Calculated properties

Hg8 Se1 Te7 (R3m) by MACE-MPA-0 (machine-learned potential) → conventional cell volume (hexagonal axes) 1744 Å³, number of formula units Z 3
O4 Sc2 Sr1 (Cmcm) by r²SCAN → unit cell volume 352.0 Å³, number of atoms in the cell 28, volume per atom 12.57 Å³
Ba2 Bi2 Cs1 O7 (I4mm) by r²SCAN → conventional cell volume 423.6 Å³, number of formula units Z 2
Ge1 Mg1 O3 (R32) by rigid-ion Morse (force field) → unit cell volume (hexagonal axes, Z = 6) 293.8 Å³
SrZnGe (P63/mmc) by GGA-PBE → unit cell volume 150.1 Å³, number of formula units Z 2
Mg3 Pb1 Se4 (I-42m) by PET-OMAD-S (machine-learned potential) → unit cell volume 463.5 Å³, number of atoms in the cell 16
Sc4PtAl (F-43m) by r²SCAN → unit-cell volume (96 atoms) 2046 Å³
Ru1 Ta3 (Immm) by r²SCAN → volume of the conventional unit cell 134.1 Å³, number of atoms in the cell 8, volume per atom 16.77 Å³